DFT (r2SCAN) predicts that BaMg2Zn2Ge2 (space group R-3m) has a zz component of the Ge electric-field-gradient tensor in its principal axis system of -4.52 ×10²¹ V/m², a Ge-site field-gradient asymmetry parameter of 0.00, a size of the Ge NMR quadrupolar coupling CQ of 21.4 MHz and a highest Ge NQR frequency of 3.57 MHz.

DFT (r2SCAN) predicts that Ga1 K2 O4 Tl1 (space group I-4) has a zz component of the O electric-field-gradient tensor in its principal axis system of 8.98 ×10²¹ V/m², an O-site field-gradient asymmetry parameter of 0.55, a size of the O NMR quadrupolar coupling CQ of 5.56 MHz and a highest O NQR frequency of 1.58 MHz.